Computed values

CeBr2Cl2 in P2/c was studied in r2SCAN + SOC, where its valence-band spin splitting equals 0.00 meV, its k-linear spin-splitting coefficient of the valence band equals 0.00 eV Å, its CB spin splitting equals 0.00 meV and its linear spin-splitting coefficient of the conduction band equals 0.00 eV Å.
BeSO4·4H2O in No. 120 was studied in r2SCAN + SOC, where its valence-band spin splitting equals 0.00 meV and its CB spin splitting equals 0.00 meV.
LaAs3O9 in No. 20 was studied in r2SCAN + SOC, where its valence-band spin splitting equals 0.00 meV and its CB spin splitting equals 0.00 meV.
Within r2SCAN + SOC, KCdPS4 in P21/m is found to have a valence-band spin splitting of 0.00 meV, a k-linear spin-splitting coefficient of the valence band of 0.00 eV Å, a CB spin splitting of 0.00 meV and a linear spin-splitting coefficient of the conduction band of 0.00 eV Å.
RbSb(SO4)2 in No. 155 was studied in r2SCAN + SOC, where its valence-band spin splitting equals 6 meV, its CB spin splitting equals 17 meV and its linear spin-splitting coefficient of the conduction band equals 0.10 eV Å.
Within r2SCAN + SOC, TlCa2TaO6 in R3 is found to have a valence-band spin splitting of 50 meV, a CB spin splitting of 0.00 meV and a linear spin-splitting coefficient of the conduction band of 0.12 eV Å.
C15H6F4INO in No. 4 was studied in r2SCAN + SOC, where its valence-band spin splitting equals 12 meV, its k-linear spin-splitting coefficient of the valence band equals 0.09 eV Å, its CB spin splitting equals 6 meV and its linear spin-splitting coefficient of the conduction band equals 0.05 eV Å.
C8H20AgBiI5N in No. 2 was studied in r2SCAN + SOC, where its valence-band spin splitting equals 0.00 meV, its k-linear spin-splitting coefficient of the valence band equals 0.00 eV Å, its CB spin splitting equals 0.00 meV and its linear spin-splitting coefficient of the conduction band equals 0.00 eV Å.